Simulation summary

## InZn2Ni (No. 63)
r²SCAN results
permittivity at 633 nm (ε1): -7.5
permittivity at 633 nm (ε2): 26

## Ga2Te2Se (Cc)
r2SCAN+rVV10 and r2SCAN results
electron Frohlich coupling: 0.629
electron polaron binding: 12 meV
hole Frohlich coupling: 0.742
hole polaron binding: 16 meV
mean longitudinal polar phonon: 20 meV